Computed values

Q: What does r2SCAN+rVV10 give for Sr2ScO3I (P4/nmm, no. 129)?
A: The average Bader charge of Sr is 1.56 e, the average Bader charge of Sc is 2.00 e, the average Bader charge of O is -1.46 e and the average Bader charge of I is -0.76 e.

Q: What does r2SCAN+U give for CuCo2O4 (copper cobaltite) (Cm, no. 8)?
A: The average Bader charge of Cu is 1.30 e, the average Bader charge of Co is 1.49 e and the average Bader charge of O is -1.07 e.

Q: What does r²SCAN give for VRh5Zn4 (P4/mmm, no. 123)?
A: The average Bader charge of V is 1.25 e, the average Bader charge of Rh is -0.61 e and the average Bader charge of Zn is 0.45 e.

Task: estimate the r²SCAN result for Ca2GaVO6 (P21/c).
Answer: average Bader charge of Ca 1.61 e, average Bader charge of Ga 2.02 e, average Bader charge of V 2.38 e and average Bader charge of O -1.27 e

Q: What does r²SCAN give for Na2NHSO3 (Pccn)?
A: The average Bader charge of Na is 0.89 e, the average Bader charge of N is -1.62 e, the average Bader charge of H is 0.36 e, the average Bader charge of S is 3.88 e and the average Bader charge of O is -1.47 e.

Q: What does r²SCAN give for Cs2RbOsO4 (C2, no. 5)?
A: The average Bader charge of Cs is 0.85 e, the average Bader charge of Rb is 0.86 e, the average Bader charge of Os is 1.85 e and the average Bader charge of O is -1.10 e.

Task: estimate the r²SCAN result for Ta5Sb4 (I4/m, no. 87).
Answer: average Bader charge of Ta 0.63 e and average Bader charge of Sb -0.79 e

Q: What does r²SCAN give for AcPdPt2Ga2 (P-3m1, no. 164)?
A: The average Bader charge of Ac is 1.81 e, the average Bader charge of Pd is -0.27 e, the average Bader charge of Pt is -1.34 e and the average Bader charge of Ga is 0.57 e.

Task: estimate the r²SCAN result for Pd9GaSb2 (P4/mmm, no. 123).
Answer: average Bader charge of Pd -0.22 e, average Bader charge of Ga 0.65 e and average Bader charge of Sb 0.67 e

Q: What does r2SCAN+rVV10 give for C17H12BrClN2O (P-1, no. 2)?
A: The average Bader charge of C is 0.12 e, the average Bader charge of H is 0.08 e, the average Bader charge of O is -1.18 e, the average Bader charge of N is -0.74 e, the average Bader charge of Br is -0.09 e and the average Bader charge of Cl is -0.25 e.

Task: estimate the r²SCAN result for Co6Ga5 (C2/m, no. 12).
Answer: average Bader charge of Co -0.17 e and average Bader charge of Ga 0.20 e

Task: estimate the r²SCAN result for CaGa8 (I4/mmm, no. 139).
Answer: average Bader charge of Ca 1.33 e and average Bader charge of Ga -0.17 e

Task: estimate the r2SCAN+rVV10 result for Ba3Hf2S7 (Cmmm, no. 65).
Answer: average Bader charge of Ba 1.53 e, average Bader charge of Hf 2.24 e and average Bader charge of S -1.29 e

Task: estimate the r²SCAN result for Ba5In9 (Cmcm, no. 63).
Answer: average Bader charge of Ba 1.17 e and average Bader charge of In -0.65 e

Task: estimate the r2SCAN+rVV10 result for CsBa2Br5 (P2_1/c, no. 14).
Answer: average Bader charge of Cs 0.84 e, average Bader charge of Ba 1.56 e and average Bader charge of Br -0.79 e

Task: estimate the r²SCAN result for Sc12Cu6In (Im-3).
Answer: average Bader charge of Sc 1.25 e, average Bader charge of Cu -1.88 e and average Bader charge of In -2.77 e